Crystal & Space group & System & Functional & Remark & Result \\
\hline
In$_{8}$Bi$_{7}$P & F$\bar{4}$3m, #216 & - & PET-OMat-S (machine-learned potential) & metallic, and in good metals electrons carry most of the heat; the lattice part leaves out scattering by electrons, so may be too high & mean lattice thermal conductivity at 300 K 1.479 W/(m K); mean lattice thermal conductivity at 300 K with a single isotope of each element 1.479 W/(m K) \\
Zn2SeS & P-4m2 & 1 + 1 superlattice & PBEsol & doubtful & mean lattice thermal conductivity at 300 K 18.51 W/(m K) \\
InBN$_{2}$ & P$\bar{4}$m2, #115 & - & PBEsol & - & mean lattice thermal conductivity at 300 K 38.48 W/(m K); lattice thermal conductivity across the c axis at 300 K 41.75 W/(m K); lattice thermal conductivity along the c axis at 300 K 31.93 W/(m K); mean lattice thermal conductivity at 300 K with a single isotope of each element 38.82 W/(m K) \\
Cd3HgSe4 & P-43m & - & PBEsol & - & mean lattice thermal conductivity at 300 K 2.523 W/(m K); mean lattice thermal conductivity at 300 K with a single isotope of each element 2.547 W/(m K) \\
LiBaAs & P6$_{3}$/mmc, #194 & - & r²SCAN & - & mean lattice thermal conductivity at 300 K 2.558 W/(m K); lattice thermal conductivity across the c axis at 300 K 2.578 W/(m K); lattice thermal conductivity along the c axis at 300 K 2.520 W/(m K); mean lattice thermal conductivity at 300 K with a single isotope of each element 2.579 W/(m K) \\